formula, symmetry, method, remark, total magnetic moment [μB per formula unit]
Mn-Pd-Ni compound MnPdNi, C2/m, PBEsol, another spin order may be lower, 4.47
tungsten manganese boride WMn2B, I4/mcm, r²SCAN, -, 0.00
Mn-Ti-Mo-Co compound MnTiMoCo, P4mm, TASK, doubtful; another spin order may be lower, 3.01
sodium palladium oxide Na2PdO3, C2/m, HSE06+D3, -, 0.00
Ca2Au2CoNiP4, C222, rVV10, another spin order may be lower, 1.03
Fe-Pd-Ga compound Fe2Pd8Ga, C2/m, r²SCAN, another spin order may be lower, 8.24
titanium molybdenum aluminum silicide TiMoAl2Si2, Pmma, r²SCAN, -, 0.00
Th-Pb compound ThPb, Fm-3m, r²SCAN, -, 0.00
rubidium sodium thallium fluoride Rb2NaTlF6, Fm-3m, r2SCAN+rVV10, -, 0.00
AgCuAl2O4, P-6m2, HSE06, -, 0.00
potassium lithium iridium silicide KLiIr4Si4, P4/mmm, PBE, -, 0.00
HfCl (hafnium(I) chloride), R-3m, PBE, -, 0.00
Ca-La-Pt compound CaLa2Pt, R3m, r²SCAN, -, 0.11
barium aluminum iridium oxide Ba4AlIr2O10, Cmc21, r²SCAN, -, 0.00
Li-Mg-Pt compound Li2MgPt, F-43m, PBE, -, 0.00
lanthanum manganese phosphide LaMn5P3, Cmcm, r²SCAN, -, 0.00
Bi2O3, R-3c, r2SCAN+D4, -, 0.00
Sr-Pt-Zn compound SrPtZn2, Cmcm, r²SCAN, -, 0.00
GaGe11F24, P1, r2SCAN+D4, -, 0.00
YGaI, P-3m1, vdW-DF3-opt2, -, 0.00
silver strontium scandium selenide AgSrScSe3, Cmcm, r2SCAN+rVV10, -, 0.00
Sc3As2Te, P-3m1, r2SCAN+rVV10, -, 0.00
tantalum iron boride TaFeB, P-62m, r²SCAN, -, 0.3
Y-Co compound YCo5, P6/mmm, r²SCAN, -, 7.85